[r2SCAN+rVV10] potassium silver iodide K₂AgI₄ (P2₁/m, monoclinic): EFG tensor eigenvalue V_zz for Ag = -9.90 ×10²¹ V/m², asymmetry parameter η of the Ag EFG tensor = 0.78
[r2SCAN meta-GGA] Ti₂Fe₂CoIrGa₂ (P4̄m2, tetragonal): highest spin moment in any atom-centred sphere = 0.72 μB
[PET-OMAD-S (machine-learned potential)] TiRuIrSn intermetallic (I4̄m2, tetragonal): shear modulus (VRH average) = 103.3 GPa, VRH Young's modulus = 267.4 GPa, elastic stiffness coefficient c11 = 327.4 GPa, elastic stiffness coefficient c12 = 159.1 GPa, elastic stiffness coefficient c13 = 163.3 GPa, elastic stiffness coefficient c33 = 322.7 GPa
[BEEF-vdW] nickel monotelluride (R3̄m, rhombohedral): min. optical phonon freq. at Γ (imag. as negative) = 73.28 cm-1
[DFT-LDA] Ba2TiPtO6 (Fm-3m): volume = 12 Å3/atom
[HSE06+D3(BJ)] C₄H₁₀Se (P2₁, monoclinic), 2 GPa (remark: doubtful: the cell isn't fully relaxed): m_e* = 0.92 mₑ
[r2SCAN meta-GGA] PuCuPF (P4/nmm, tetragonal): Pu spin moment magnitude (with SOC) = 4.40 μB, net spin magnetisation including spin-orbit coupling = 4.85 μB per formula unit
[HISS] NiLi7 (Fm-3m): calculated E_gap = 0.0 eV